First-principles data

crystal	case	theory	remark	result
SrF2	neutral F vacancy, fluorite-type, charge 0, unpaired electrons: 1	CCSD(T) embedded in RPA+	not checked against measurements	formation energy with respect to 1/2 F2 in the gas phase 7.12 eV
melt-quenched amorphous Ti–O (33.3 at.% Ti and 66.7 at.% O)	chlorine at an interstitial site, average over sites, Fermi level at the valence band maximum, referenced to the Cl2 molecule	hybrid DFT (HSE06)	this method failed its lab check; a learned potential made the glass	formation energy of the +1 charge state -0.41 eV; formation energy of the 0 charge state 2.19 eV; formation energy of the -1 charge state 3.54 eV
melt-quenched amorphous Hf–O (33.3 at.% Hf and 66.7 at.% O)	hydrogen-on-oxygen substitution, averaged over sites, EF = E_VBM, relative to H2 and O2 molecules	hybrid DFT (HSE06)	this method failed its lab check; a learned potential made the glass; the carrier often lies away from the defect	formation energy of the -1 charge state 10.22 eV
InGaZnO4	neutral O vacancy (on the site with bonds of Zn 1.98, In 2.15, In 2.17, In 2.17 Å), ordered crystalline, charge 0	DFT (r2SCAN)	this method missed its lab check	formation energy with respect to 1/2 O2 in the gas phase 4.37 eV